| Formula | Space group | Functional | Result |
|---|---|---|---|
| CaHCl (001) (P4/nmm) with a ScAlN2 (010) (Pmc21) [wurtzite (10-10)] overlayer | - | r²SCAN+rVV10 | work of separation W_sep 0.444 J/m²; shortest interfacial contact distance 2.69 angstrom; interface dipole (ID) 0.309 eV |
| La3O3(BO3) | P-3 | hybrid DFT (HSE06) | calculated electronic band gap 4.18 eV |